First-principles data

| compound | symmetry | functional | result |
|---|---|---|---|
| rhombohedral Mg4PdPt2Ag | R-3m | r2SCAN | states at Fermi level with spin-orbit coupling 0.32 per eV per atom |
| TbIr2Si2 | P4/nmm | r2SCAN | states at Fermi level with spin-orbit coupling 0.44 per eV per atom |
| CsSnI2Br perovskite | P4/mmm | r2SCAN+rVV10 | states at Fermi level with spin-orbit coupling 0.001 per eV per atom |
| monoclinic CuPtSe4 | C2/m | r2SCAN+rVV10 | states at Fermi level with spin-orbit coupling 0.42 per eV per atom |
| tetragonal BaPt4In6 | I-42m | r2SCAN | states at Fermi level with spin-orbit coupling 0.36 per eV per atom |
| orthorhombic TiRh2Pt5 | Pbam | r2SCAN | states at Fermi level with spin-orbit coupling 0.91 per eV per atom; cohesive energy with spin-orbit coupling 5.57 eV/atom |
| cubic HfNi7 | Fm-3m | r2SCAN | states at Fermi level with spin-orbit coupling 0.95 per eV per atom; cohesive energy with spin-orbit coupling 4.87 eV/atom |
| Pd2AgAu5 | Pbam | r2SCAN | states at Fermi level with spin-orbit coupling 0.32 per eV per atom |
| TaAgAu | P4/nmm | r2SCAN | states at Fermi level with spin-orbit coupling 0.36 per eV per atom |
| Sr3CaAu4 | Im-3m | r2SCAN | states at Fermi level with spin-orbit coupling 0.67 per eV per atom |
| monoclinic CrRhTe4 | P2/m | r2SCAN+rVV10 | states at Fermi level with spin-orbit coupling 0.50 per eV per atom |
| orthorhombic Sr4InBi | Pmmn | r2SCAN | states at Fermi level with spin-orbit coupling 0.11 per eV per atom |
| tetragonal Rh3PtIn4 | I4/mmm | r2SCAN | states at Fermi level with spin-orbit coupling 0.45 per eV per atom |
| rhombohedral MgSn3Se4 | R-3m | r2SCAN+rVV10 | states at Fermi level with spin-orbit coupling 0.014 per eV per atom |
| tetragonal TiRhIrSn | I-4m2 | r2SCAN | states at Fermi level with spin-orbit coupling 0.19 per eV per atom |
| WCrPt14 | P4/mmm | r2SCAN | states at Fermi level with spin-orbit coupling 0.97 per eV per atom; cohesive energy with spin-orbit coupling 5.37 eV/atom |
| tetragonal Ni15CuSn4 | P4/mmm | r2SCAN | states at Fermi level with spin-orbit coupling 0.73 per eV per atom |
| 4Hc-tantalum diselenide | P63mc | r2SCAN+rVV10 | states at Fermi level with spin-orbit coupling 0.51 per eV per atom |
| orthorhombic IrGaB | Cmcm | r2SCAN | states at Fermi level with spin-orbit coupling 0.29 per eV per atom |
| monoclinic FeTaTe4 | C2/m | r2SCAN+rVV10 | states at Fermi level with spin-orbit coupling 0.27 per eV per atom |
| monoclinic Na3MnNp2Te6 | C2/m | r2SCAN+rVV10 | states at Fermi level with spin-orbit coupling 0.24 per eV per atom |
| tetragonal HfPd2Zn3 | P4mm | r2SCAN | states at Fermi level with spin-orbit coupling 0.43 per eV per atom |
| rhombohedral PdPt4Zn2 | R-3m | r2SCAN | states at Fermi level with spin-orbit coupling 0.56 per eV per atom |
| tetragonal NbV5Ir2 | P-4m2 | r2SCAN | states at Fermi level with spin-orbit coupling 0.51 per eV per atom; cohesive energy with spin-orbit coupling 5.81 eV/atom |
| HfNb4Mn5 | P4/mmm | r2SCAN | states at Fermi level with spin-orbit coupling 0.33 per eV per atom; cohesive energy with spin-orbit coupling 4.75 eV/atom |
| orthorhombic Ir2B | Fdd2 | r2SCAN | states at Fermi level with spin-orbit coupling 0.80 per eV per atom; cohesive energy with spin-orbit coupling 6.42 eV/atom |
| rhombohedral ordered W1.5Mo1.5Al | R32 | r2SCAN | states at Fermi level with spin-orbit coupling 0.44 per eV per atom |
| Y4Zr2Sn3N3 | C2/c | r2SCAN | states at Fermi level with spin-orbit coupling 0.30 per eV per atom |
| monoclinic Fe4Sb3 | C2/m | r2SCAN | states at Fermi level with spin-orbit coupling 0.46 per eV per atom |
| Ba2Bi4Sb | I4/mmm | r2SCAN+rVV10 | states at Fermi level with spin-orbit coupling 0.62 per eV per atom |
| tetragonal LaAuZn2In | I-4m2 | r2SCAN | states at Fermi level with spin-orbit coupling 0.66 per eV per atom |
| Cs2KSb2 | C2/c | r2SCAN+rVV10 | states at Fermi level with spin-orbit coupling 0.34 per eV per atom |